Within GGA-PBEsol, Mn2SnPb3 (Fmm2) (-1.2% biaxial strain in the (001) plane) is found to have a longest distance from Mn to its first shell of neighbours of 2.946 Å and a strain normal to the (001) plane of 0.678 %.